DFT results

At the GGA-PBEsol level, TaVB$_{4}$ in #191 shows a conventional cell volume of 50.16 Å³ and a number of atoms in the cell of 6.
At the r²SCAN level, Zr4NiRu in I422 shows a conventional cell volume (12 atoms) of 232.0 Å³.
At the vdW-DF-cx level, RbPb$_{2}$Cl$_{5}$ in #14 shows a conventional cell volume (32 atoms) of 884.8 Å³ and a volume per atom of 27.65 Å³.
At the MACE-MPA-0 (machine-learned potential) level, Ta2Co in I4/mcm shows a conventional cell volume of 187.5 Å³ and a number of formula units Z of 4.
At the PBE+D3 level, TlHgCl$_{3}$ in #62 (remark: D3 may have made this false) shows a conventional cell volume of 565.0 Å³ and a number of formula units Z of 4.
According to r²SCAN+rVV10, TlAl2SbO6 in C2/m has a conventional cell volume of 294.4 Å³ and a number of formula units Z of 2.
According to LDA, Ba$_{3}$Ge$_{5}$ in #63 has a conventional cell volume of 858.9 Å³ and a number of formula units Z of 4.
At the r²SCAN level, Ba$_{2}$MgTaO$_{6}$ in #225 shows a conventional cell volume of 551.2 Å³, a number of formula units Z of 4 and a volume per atom of 13.78 Å³.
At the optB86b-vdW level, Hf$_{2}$PdNi$_{3}$Al$_{2}$ in #115 shows a conventional cell volume of 116.0 Å³, a number of formula units Z of 1 and a volume per atom of 14.50 Å³.
At the SevenNet-l3i5 (machine-learned potential) level, Mn$_{3}$Ga in #11 (remark: doubtful) shows a conventional cell volume (Z = 2) of 95.95 Å³.
At the r²SCAN+rVV10 level, BaEr$_{2}$ZnO$_{5}$ in #62 shows a conventional cell volume (36 atoms) of 478.8 Å³.
At the HSE level, ScHfRuCu in F-43m shows a conventional cell volume of 269.0 Å³ and a number of atoms in the cell of 16.
At the GGA-PBE level, HfNbC$_{2}$ in #15 shows a conventional cell volume (32 atoms) of 379.0 Å³ and a volume per atom of 11.84 Å³.
According to GGA-PBEsol, LaYO$_{3}$ in #156 has a conventional cell volume (Z = 1) of 73.33 Å³ and a volume per atom of 14.67 Å³.
At the r²SCAN level, Sb$_{7}$O$_{6}$F$_{9}$ in #39 shows a conventional cell volume of 1507 Å³, a number of atoms in the cell of 88 and a volume per atom of 17.12 Å³.
According to GGA-PBE, NaCrP$_{2}$S$_{7}$ in #5 has a conventional cell volume of 548.1 Å³, a number of atoms in the cell of 22 and a volume per atom of 24.91 Å³.
According to r²SCAN, Mg$_{2}$HgCd$_{3}$S$_{3}$Te$_{3}$ in #157 has a conventional cell volume of 353.4 Å³ and a number of formula units Z of 1.
At the r²SCAN level, Nb$_{13}$In$_{3}$ in #38 shows a conventional cell volume of 598.4 Å³ and a number of formula units Z of 2.
According to GGA-PBE, Li$_{2}$MoO$_{4}$ in #63 has a conventional cell volume (28 atoms) of 342.4 Å³.
At the MACE-MPA-0 (machine-learned potential) level, Ni4GeSi3 in P4mm shows a conventional cell volume of 95.57 Å³, a number of formula units Z of 1 and a volume per atom of 11.95 Å³.
At the SevenNet-0 (machine-learned potential) level, YPb$_{2}$ in #64 shows a conventional cell volume of 712.2 Å³ and a number of atoms in the cell of 24.
At the r²SCAN level, Mn2TaN3 in Cmc21 shows a conventional cell volume of 311.8 Å³ and a number of atoms in the cell of 24.
According to GGA-PBEsol, Li$_{3}$NbO$_{4}$ in #139 has a conventional cell volume (16 atoms) of 141.6 Å³.
At the GGA-PBEsol level, Sc$_{2}$CrCo$_{9}$ in #123 (remark: doubtful) shows a conventional cell volume of 138.5 Å³ and a number of formula units Z of 1.
According to PET-OMat-S (machine-learned potential), MnCoBi in #62 has a conventional cell volume (Z = 4) of 214.5 Å³.
According to HSEsol, KCdInAs$_{2}$ in #119 has a conventional cell volume (Z = 2) of 272.0 Å³.
At the r²SCAN level, UNi2Sn in Fm-3m shows a conventional cell volume of 272.8 Å³ and a number of atoms in the cell of 16.
According to r²SCAN+U, La2FeMoO8 in I-4, no. 82 has a conventional cell volume of 332.2 Å³ and a number of atoms in the cell of 24.
According to GGA-PBEsol, Cd$_{2}$HgS$_{3}$ in #156 has a conventional cell volume (Z = 1) of 150.2 Å³.
At the r²SCAN level, NaLiF2 in R-3m shows a conventional cell volume (hexagonal axes) of 120.1 Å³, a number of atoms in the cell of 12 and a volume per atom of 10.01 Å³.
According to r²SCAN, Ta$_{2}$Nb$_{3}$N$_{5}$ in #166 has a conventional cell volume (hexagonal axes) of 327.3 Å³ and a number of formula units Z of 3.
At the r²SCAN level, Ac$_{4}$Cu$_{3}$IrO$_{12}$ in #12 shows a conventional cell volume of 504.4 Å³, a number of formula units Z of 2 and a volume per atom of 12.61 Å³.